Computed values

Compound, Symmetry, Theory, Result
Nb6InPb, Pm-3, r2SCAN, unit cell volume (Z = 1) 151.3 Å³
W2Ta2S3Se5, "P3m1, trigonal", PBE+D3(BJ), conventional cell volume 235.6 Å³; number of formula units Z 1; volume per atom 19.63 Å³
Co2GeS2Se, "P21, monoclinic", MACE-MPA-0 (machine-learned potential), unit cell volume (Z = 2) 177.5 Å³
K2Ti(OH)6, "R-3, rhombohedral", r²SCAN+rVV10, volume of the conventional unit cell (hexagonal axes) 432.0 Å³; number of formula units Z 3; volume per atom 9.600 Å³
LiBC2O6, I-42d, r2SCAN, unit cell volume 397.6 Å³; number of atoms in the cell 40
C2BiO3, "C2/m, monoclinic", HSE06+D3, cell volume V (24 atoms) 343.0 Å³; volume per atom 14.29 Å³
Cu2ZnSnS4, I-4, r²SCAN+rVV10, volume of the unit cell 313.1 Å³; number of atoms in the cell 16
PbNbF7, P21/m, r2SCAN, unit-cell volume (Z = 2) 243.0 Å³